Q: What does MGGAC give for PdSeI$_2$(0 1 0) surface (P$\bar{1}$) (film 19.0 angstroms in thickness)?
A: The E$_{vac}$ − E$_{VBM}$ is 6.13 eV.